Calculated properties

[r2SCAN with HSE06 band edges] BaAg2PdF6 (space group C2/m), interstitial hydrogen atom (H_i), in the growth that favours it most: formation energy E_f of the defect with charge 0 for a Fermi level at the top of the valence band = 1.30 eV, formation energy E_f of the defect with charge -1 for a Fermi level at the top of the valence band = 4.03 eV
[r2SCAN+rVV10] Ag3SnTe4 (space group Pmn2_1): ΔH_f = -0.08 eV/atom
[DFT-HSE06] In2GaBP4 (space group P1): energy per atom referenced to the Pmm2 atomic arrangement = -12.82 meV per atom
[DFT-r2SCAN] K2LiMnCl6 (space group P-3m1): θ_CW = 255 K
[DFT-r2SCAN] NbRu2Zn (space group P4/mmm): ρλ along the worst axis = 13.1 ×10⁻¹⁶ Ω m²
[DFT-r2SCAN] SrAu8Bi3 (space group R3m): shortest Au–Au bond length = 2.83 Å, Au–Bi nearest-neighbor distance = 3.20 Å, shortest Bi–Bi bond length = 3.30 Å, Sr–Au nearest-neighbor distance = 3.31 Å
[r2SCAN+rVV10] Li2Pd(OH)6 (space group P-3): DOS effective mass m_d* of the conduction band = 4.7 m₀, N_C (300 K) = 2.6e+20 cm⁻³, energy separation to the next conduction band = 0.02 eV, effective hole mass = 3.5 m₀, valence band DOS mass = 6.2 m₀, effective density of states for holes at T = 300 K = 3.9e+20 cm⁻³
[r2SCAN+rVV10] tetragonal MoO2(001) on an InSe(0001) [P-6m2] substrate (remark: this method failed a lab check: work of separation): work of separation (WoS) = 0.683 J m⁻²
[r2SCAN+rVV10] Ti2NbS6 (space group C2/m): intensity reflection coefficient at 450 nm = 21 %, intensity reflection coefficient at 550 nm = 42 %, intensity reflection coefficient at 633 nm = 45 %, intensity reflection coefficient at 650 nm = 45 %
[DFT-r2SCAN] La3Mg2Sn4 (space group C2/m): Mg–Sn nearest-neighbor distance = 2.79 Å, La–Sn nearest-neighbor distance = 3.31 Å
[DFT-r2SCAN] CoNi2Rh (space group I-4m2): ΔH_f = -0.01 eV/atom
[PBE+D3] CaZn2N2 (space group P-3m1): ΔH_f = -0.47 eV/atom